Calculated properties

Task: estimate the DFT (r2SCAN) result for tetragonal Ir2CrV in P4/mmm, #123.
Answer: critical temperature for antiferromagnetic order 613 K, molecular-field ordering temperature 737 K, Curie–Weiss temperature 299 K, spin wave (SW) bandwidth W_SW 308 meV and speed of the fastest magnons 45 km s⁻¹

Task: estimate the r2SCAN+rVV10 result for Mn2HfSe6 in C2/m.
Answer: critical temperature for antiferromagnetic order 200 K, molecular-field ordering temperature 354 K, Curie–Weiss temperature 290 K, spin wave (SW) bandwidth W_SW 90 meV, speed of the fastest magnons 8.0 km s⁻¹ and velocity of the slowest spin waves 3.3 km s⁻¹

Task: estimate the r2SCAN+U result for α-MnMoO4-type VCrO4 in C2/m, #12.
Answer: critical temperature for antiferromagnetic order 33 K, molecular-field ordering temperature 44 K, Curie–Weiss temperature 20 K, spin wave (SW) bandwidth W_SW 11 meV, speed of the fastest magnons 1.8 km s⁻¹ and velocity of the slowest spin waves 1.4 km s⁻¹
Measurements on VCrO4 (VCrO4 type, Cmcm) find a Néel temperature of 50 K (approximate).

Task: estimate the r2SCAN+U result for tetragonal VInMgO4 in P4122, #91.
Answer: critical temperature for antiferromagnetic order 15 K, molecular-field ordering temperature 81 K, Curie–Weiss temperature -92 K, spin wave (SW) bandwidth W_SW 21 meV, speed of the fastest magnons 6.6 km s⁻¹ and velocity of the slowest spin waves 2.3 km s⁻¹

Q: What does DFT (r2SCAN) give for rhombohedral Al3TiY2 in R-3m, #166 (remark: The state that began with all its spins parallel has lost its moments, and lies 22 meV per spin above this order in r2SCAN, which is far less than parallel spins do in the model. So its spins don't follow the model, and none of these values can be relied on)?
A: The critical temperature for antiferromagnetic order is 181 K, the molecular-field ordering temperature is 230 K, the Curie–Weiss temperature is -251 K and the velocity of the slowest spin waves is 78 km s⁻¹.

Q: What does r2SCAN+rVV10 give for tetragonal RhRb4GeCl12 in P4/mmm, #123?
A: The critical temperature for antiferromagnetic order is 20 K, the molecular-field ordering temperature is 48 K, the Curie–Weiss temperature is -48 K, the spin wave (SW) bandwidth W_SW is 25 meV and the speed of the fastest magnons is 18 km s⁻¹.

Q: What does r2SCAN+U give for monoclinic VAlCa2O5 in Cm, #8?
A: The critical temperature for antiferromagnetic order is 73 K, the molecular-field ordering temperature is 114 K, the Curie–Weiss temperature is 1.1 K, the spin wave (SW) bandwidth W_SW is 37 meV, the speed of the fastest magnons is 14 km s⁻¹ and the velocity of the slowest spin waves is 2.0 km s⁻¹.

Task: estimate the r2SCAN+rVV10 result for GdSeCl in Pmmn.
Answer: critical temperature for antiferromagnetic order 4.4 K, molecular-field ordering temperature 11 K, Curie–Weiss temperature -22 K, spin wave (SW) bandwidth W_SW 1.2 meV and speed of the fastest magnons 0.70 km s⁻¹

Q: What does r2SCAN+U give for monoclinic NiB2O4 in C2/c, #15?
A: The critical temperature for antiferromagnetic order is 17 K, the molecular-field ordering temperature is 26 K, the Curie–Weiss temperature is -26 K, the spin wave (SW) bandwidth W_SW is 8.6 meV, the speed of the fastest magnons is 4.8 km s⁻¹ and the velocity of the slowest spin waves is 0.95 km s⁻¹.

Task: estimate the DFT (r2SCAN) result for monoclinic IrY2O6 in P21/c, #14.
Answer: critical temperature for antiferromagnetic order 41 K, molecular-field ordering temperature 65 K, Curie–Weiss temperature -115 K, spin wave (SW) bandwidth W_SW 17 meV and speed of the fastest magnons 9.9 km s⁻¹

Q: What does r2SCAN+U give for tetragonal Ni2ZnK3F9 in P4/mmm, #123?
A: The critical temperature for antiferromagnetic order is 120 K, the molecular-field ordering temperature is 227 K, the Curie–Weiss temperature is -238 K, the spin wave (SW) bandwidth W_SW is 59 meV, the speed of the fastest magnons is 23 km s⁻¹ and the velocity of the slowest spin waves is 1.9 km s⁻¹.

Task: estimate the r2SCAN+U+rVV10 result for CsCrCl3 in C2/c.
Answer: critical temperature for antiferromagnetic order 22 K, molecular-field ordering temperature 181 K, Curie–Weiss temperature -188 K, spin wave (SW) bandwidth W_SW 23 meV, speed of the fastest magnons 11 km s⁻¹ and velocity of the slowest spin waves 1.2 km s⁻¹
Experiment gives CsCrCl3 (phase not stated) a Néel temperature of 16 K (neutron diffraction).

Task: estimate the DFT (r2SCAN) result for orthorhombic GaCuV2 in Pmmm, #47 (remark: The state that began with all its spins parallel has moments of quite other sizes, and lies 117 meV per spin above this order in r2SCAN, which is far less than in the model. So its spins don't follow the model, and none of these values can be relied on).
Answer: critical temperature for antiferromagnetic order 923 K, molecular-field ordering temperature 1270 K, Curie–Weiss temperature -1200 K, spin wave (SW) bandwidth W_SW 509 meV, speed of the fastest magnons 120 km s⁻¹ and velocity of the slowest spin waves 93 km s⁻¹